Computed values

With TPSS, we obtain for NbVW [P-3m1] (remark: doubtful: it includes the strain energy of another functional's geometry) an energy of mixing from V2W and Nb2W in the P-3m1 structure of 29.72 meV/atom.